Simulation summary

With r2SCAN+rVV10 with HSE06 band edges, we obtain for BaCu<sub>2</sub>Se<sub>2</sub> (001) on a HgCdTe<sub>2</sub> (112) [zincblende (110)] substrate a hole barrier from BaCu<sub>2</sub>Se<sub>2</sub> into HgCdTe<sub>2</sub> of 0.445 eV and an electron barrier from HgCdTe<sub>2</sub> into BaCu<sub>2</sub>Se<sub>2</sub> of 1.70 eV.
Calculations on NaNb3O8 (Pmmn) with r2SCAN shifted to the HSE06 gap yield a RI at 589 nm (along a) of 2.03, a refractive index n along [010] at λ = 589 nm of 2.14 and a refractive index at 589 nm for light polarized along c of 2.03.
Calculations on ordered Ba<sub>3</sub>Sn<sub>0.5</sub>Ge<sub>0.5</sub>O (P4/mmm, tetragonal) (periodic 1/1 multilayer) with SevenNet-l3i5 (machine-learned potential) yield a formation energy of -1.4 eV/atom.
With G0W0@r2SCAN (with r2SCAN's spin-orbit coupling added), we obtain for zinc-blende InP (F-43m) a computed E<sub>g</sub>,dir − E<sub>g</sub> (G0W0+SOC) of 0.00 eV.
With r²SCAN, we obtain for Tl<sub>3</sub>Tm<sub>2</sub>ScS<sub>6</sub> (C2/m, monoclinic) an energy offset between the first and second valence bands of 0.92 eV.
With r²SCAN, we obtain for BaSrPdPt (Amm2) a V<sub>zz</sub> at the Ba nucleus of 1.81 ×10²¹ V/m², an EFG asymmetry parameter η at the Ba site of 0.22, a magnitude of C<sub>Q</sub>(Ba) of 10.3 MHz, a position of the highest-frequency peak in the barium NQR spectrum of 5.20 MHz and a V<sub>zz</sub> at the Sr nucleus of -3.95 ×10²¹ V/m².
Calculations on NiIrF6 (R-3) with r2SCAN+U yield a net magnetic moment μ of 0.4 Bohr magnetons per atom.
Calculations on Cs<sub>3</sub>U<sub>2</sub>NpSe<sub>6</sub> (C2/m, monoclinic) with r2SCAN+rVV10 yield a local magnetic moment on U of 2.67 μB and a local magnetic moment on Np of 3.77 μB.
With GGA-PBEsol, we obtain for VRh (P4/mmm, tetragonal) (remark: without LO-TO splitting) a highest phonon wavenumber at q = 0 (without LO–TO splitting) of 256 cm-1.
Calculations on Zr3PbO (Cmcm) with r²SCAN yield an imaginary dielectric function ε<sub>2</sub> (interband only) at 0.5 eV of 59, an imaginary dielectric function ε<sub>2</sub> (interband only) at 0.75 eV of 41, an imaginary dielectric function ε<sub>2</sub> (interband only) at 1 eV of 31, an imaginary dielectric function ε<sub>2</sub> (interband only) at 1.25 eV of 28, an imaginary dielectric function ε<sub>2</sub> (interband only) at 1.5 eV of 23 and an imaginary dielectric function ε<sub>2</sub> (interband only) at 2 eV of 19.
Calculations on ordered Cd<sub>0.25</sub>Zn<sub>0.75</sub>Se<sub>0.5</sub>Te<sub>0.5</sub> (Cm, monoclinic) (ε<sub>biax</sub> = +1.2% in the (001) plane) with r²SCAN yield a frequency of the lowest Γ-point optical mode (negative values denote imaginary frequencies) of 40.04 cm-1.
Calculations on AgBi<sub>6</sub>O<sub>4</sub>(PO<sub>4</sub>)<sub>4</sub> (P-1, triclinic) with r²SCAN yield a depth of the opposite-spin VBM below the overall VBM of 0.24 eV and a width of the fully spin-polarized energy window above the CBM of 3.12 eV.
Calculations on Cd on Ag's site in Ag3AuSe2 (I4132) (in the growth that favours it most) with r2SCAN with HSE06 band edges yield an E<sub>form</sub> (E<sub>F</sub> at midgap) of 0.53 eV.
Calculations on Mn<sub>2</sub>PtAl (I-4m2, tetragonal) with r2SCAN + SOC yield a Pt orbital moment for magnetization along the b axis of 0.023 μB and a Pt orbital magnetic moment (spin quantization axis along [1 0 0.29]) of 0.026 μB.
With r²SCAN, we obtain for Ag<sub>5</sub>Au<sub>6</sub>Ga (Cmmm, orthorhombic) a V/N of 17 Å^3/atom.
With r²SCAN, we obtain for Y<sub>6</sub>C<sub>2</sub>NSe<sub>3</sub> (C2/m, monoclinic) a wavelength of the dip in R(λ) of 410 nm and a reflectance R(λ<sub>dip</sub>) of 23 %.
Calculations on Rb<sub>3</sub>Al<sub>2</sub>GaBi<sub>3</sub>H<sub>3</sub> (R3, rhombohedral) with r2SCAN+D3(BJ) yield a m<sub>e</sub>* of 0.05 m0.
With r2SCAN+U, we obtain for Cr<sub>2</sub>WF<sub>8</sub> (P-1, triclinic) a V<sub>zz</sub> at the Cr nucleus of -7.22 ×10²¹ V/m², an EFG asymmetry parameter η at the Cr site of 0.83, a magnitude of C<sub>Q</sub>(Cr) of 26.2 MHz, a position of the highest-frequency peak in the chromium NQR spectrum of 14.5 MHz, a V<sub>zz</sub> at the W nucleus of 24.3 ×10²¹ V/m² and an EFG asymmetry parameter η at the W site of 0.15.
Calculations on Au(HF<sub>2</sub>)F<sub>4</sub> (C2, monoclinic) with r2SCAN+rVV10 yield a V/N of 12 Å^3/atom.
With r2SCAN+rVV10, we obtain for C<sub>12</sub>H<sub>8</sub>Cl<sub>2</sub>MnN<sub>4</sub> (P2<sub>1</sub>/c, monoclinic) a bulk modulus divided by modulus of rigidity of 3.22, a longitudinal sound velocity v<sub>L</sub> of 3.62 km s⁻¹, a speed of sound (transverse waves) of 1.70 km s⁻¹, a mean sound velocity v<sub>m</sub> of 1.91 km s⁻¹, a Debye temperature θ<sub>D</sub> of 252 K and a minimum lattice contribution to the thermal conductivity of 0.77 W/m-K.
Calculations on Zr<sub>4</sub>CoRu<sub>3</sub> (P4/mmm, tetragonal) with r²SCAN yield a net magnetic moment μ of 0.2 Bohr magnetons per atom.
With SCAN, we obtain for Rh3Ir (Pm-3m) (+1.5% uniaxial strain along [001]) a density of states within about 0.2 eV of the Fermi energy of 1.188 states/eV per atom and a mean Fermi speed of 5.269 10⁵ m/s.
Calculations on a F-for-S substitution (FS) in Cu<sub>2</sub>SiSeS<sub>2</sub> (Imm2, orthorhombic) (in the growth regime where the defect forms most readily) with r2SCAN with HSE06 band edges (remark: further charges may be stable) yield a defect formation energy at the valence band maximum (q = +1) of 0.90 eV and a defect formation energy at the valence band maximum (q = -1) of 3.25 eV.
With r²SCAN, we obtain for FeCo<sub>4</sub>Ni<sub>8</sub> (C2/m, monoclinic) a formation energy of 0.0 eV/atom.
Calculations on ErPdSb (F-43m) (at 300 K) with r²SCAN yield a frequency ω at which the normalized cumulative κ<sub>L</sub> of 100 nm grains reaches 50% of 72 cm-1 and a frequency ω at which the normalized cumulative κ<sub>L</sub> of 100 nm grains reaches 90% of 125 cm-1.
Calculations on the (100) surface of zircon-type YAsO<sub>4</sub> (I4<sub>1</sub>/amd, tetragonal) with HSE06, as a correction to r2SCAN yield a depth of the HSE06 conduction band minimum below the vacuum level of 2.88 eV and a HSE06 depth of the valence band maximum below the vacuum level of 9.06 eV.
With r²SCAN, we obtain for CdCr<sub>2</sub>SeS<sub>3</sub> (Imm2, orthorhombic) a Cr–S nearest-neighbor distance of 2.42 Å, a Cd–S nearest-neighbor distance of 2.47 Å and a Cr–Se nearest-neighbor distance of 2.52 Å.
Calculations on Y7S8 (Fm-3m) with r²SCAN yield a density of states at the Fermi level of 0.32 per eV per atom.
Calculations on Cr5B3 (I4/mcm) with vdW-DF-cx yield a Cr spin moment of 0.00 μB.
With r2SCAN+U, we obtain for the (010) surface of MnFeSi<sub>2</sub>O<sub>6</sub> (C2/c, monoclinic) (terminated by half a layer of Fe over 2 O) a vertical relaxation of surface iron (negative towards the centre of the slab) of -0.32 Å.
With r2SCAN+rVV10, we obtain for BaI<sub>3</sub> (P-1, triclinic) a V<sub>zz</sub> at the Ba nucleus of 2.78 ×10²¹ V/m², an EFG asymmetry parameter η at the Ba site of 0.41, a magnitude of C<sub>Q</sub>(Ba) of 15.9 MHz and a position of the highest-frequency peak in the barium NQR spectrum of 8.15 MHz.
With HSE, we obtain for the (11-20) surface of Zr<sub>2</sub>B (R3m, rhombohedral) (film thickness 4.8 Å) (remark: doubtful: the cells may differ in a second way, such as a distortion that only some of them made, so their differences needn't come from the stated change) a work function φ of 3.2 eV.